| Formula | Symmetry | Functional | Result |
|---|---|---|---|
| BaIn2O4 | P21/c | revPBE+D3 | unit-cell volume (56 atoms) 843.4 Å³ |
| Sc4BCl6 | Pbam | r2SCAN+rVV10 | unit cell volume (22 atoms) 512.6 Å³; volume per atom 23.30 Å³ |
| Zn2RhBa | R-3m, no. 166 | r²SCAN | unit cell volume (hexagonal axes) 281.5 Å³; number of atoms in the cell 12; volume per atom 23.46 Å³ |
| ZnMg6Sr2 | C2/m, no. 12 | r²SCAN | volume of the unit cell 496.8 Å³; number of atoms in the cell 18 |
| In3C | Pmma, no. 51 | r²SCAN | unit-cell volume (Z = 8) 724.8 Å³; volume per atom 22.65 Å³ |
| K3Ni2O4(O2) | P1 | r²SCAN | cell volume V (22 atoms) 399.3 Å³ |
| Sb4TeSe3Cl4 | P3m1, no. 156 | BEEF-vdW | cell volume 389.1 Å³; number of atoms in the cell 12; volume per atom 32.43 Å³ |
| Mo3RuCN3 | Pm | HSE06 | unit cell volume (Z = 1) 80.24 Å³ |